First-principles data

compound & symmetry & system & functional & result \\
\hline
CuSr₂Ba & No. 99 & - & HSE06 & density of states within about 0.2 eV of the Fermi level 0.919 states/eV per atom \\
InNi₃ & No. 139 & - & GGA-PBEsol & density of states within about 0.2 eV of the Fermi level 1.352 states/eV per atom; mean Fermi velocity 1.881 10⁵ m/s; shear modulus (Hill average) 58.61 GPa; Young's modulus (Hill average) 158.4 GPa; elastic constant C11 231.5 GPa; elastic constant C12 137.6 GPa \\
Ag5Cu3 & P2/m & +1.6% biaxial strain in the (001) plane & r²SCAN & density of states within about 0.2 eV of the Fermi level 0.300 states/eV per atom; energy relative to the unstrained cell 3.025 meV/atom; mean in-plane stress, positive in tension 1.700 GPa \\
Mg₂Fe & No. 63 & - & LDA & density of states within about 0.2 eV of the Fermi level 0.598 states/eV per atom; spin polarisation near the Fermi level -38.11 %; largest spin moment on one atom 2.365 μB \\